Task: estimate the r²SCAN+rVV10 shifted to the HSE06 gap result for NpSe2I2 in C2/m.
Answer: RI (long-wavelength limit) 2.47, electronic part of the relative permittivity (εel) 6.08, refractive index at a wavelength of 589 nm 2.67, birefringence Δn at long wavelengths 0.203, birefringence at a wavelength of 589 nm 0.651 and direct optical absorption onset E_onset at 1 μm⁻¹ 1.69 eV

Q: What does r²SCAN shifted to the HSE06 gap give for Rb2K2PuO6 in C2/m?
A: The RI (long-wavelength limit) is 1.82, the electronic part of the relative permittivity (εel) is 3.32, the refractive index at a wavelength of 589 nm is 1.89, the birefringence Δn at long wavelengths is 0.031, the birefringence at a wavelength of 589 nm is 0.040 and the direct optical absorption onset E_onset at 1 μm⁻¹ is 3.84 eV.

Task: estimate the r²SCAN+rVV10 shifted to the HSE06 gap result for RbNa2Sn2Br7 in Imm2.
Answer: RI (long-wavelength limit) 2.27, electronic part of the relative permittivity (εel) 5.18, refractive index at a wavelength of 589 nm 2.50, birefringence Δn at long wavelengths 0.245, birefringence at a wavelength of 589 nm 0.279 and direct optical absorption onset E_onset at 1 μm⁻¹ 1.57 eV

Q: What does r²SCAN shifted to the HSE06 gap give for Li3LaSe3 in R-3?
A: The RI (long-wavelength limit) is 2.22, the electronic part of the relative permittivity (εel) is 4.92, the refractive index at a wavelength of 589 nm is 2.34, the birefringence Δn at long wavelengths is 0.033, the birefringence at a wavelength of 589 nm is 0.041 and the V-number is 13.